DFT results

When orthorhombic BiSeI in Pnma, No. 62 is calculated with r2SCAN meta-GGA, the unit-cell volume is 421.2 Å³ and the number of formula units Z is 4.

When cubic Zr$_2$VMo in Fm$\bar{3}$m, No. 225 is calculated with HSE06 hybrid DFT (remark: not the ground state; doubtful), the unit-cell volume (16 atoms) is 302.0 Å³.

When monoclinic Mg$_2$HgO$_3$ in P2/m, No. 10 is calculated with GGA-PBEsol, the unit-cell volume is 135.6 Å³ and the number of formula units Z is 2.

We ran rVV10 on triclinic AsSI in P$\bar{1}$, No. 2 and found that its unit-cell volume is 178.0 Å³, its number of formula units Z is 2 and its volume per atom is 29.66 Å³.